Task: estimate the HSE06 hybrid DFT result for RuMnCaSi2 (I-4m2) (spiral order, spins rotating in 120° steps) (remark: doubtful).
Answer: energy difference ΔE with respect to the FM-initialised solution 177.9 meV per Mn atom